DFT results

| compound | space group | case | method | result |
|---|---|---|---|---|
| Sn2SSe3 | Cm, No. 8 | two-dimensional (2D) nanosheet, layer count 2 | r2SCAN+D3(BJ) | cleavage energy E_cl 0.30 J/m2 |
| SnSi3C4 | P-43m, No. 215 | - | WC | calculated electronic band gap 1.71 eV |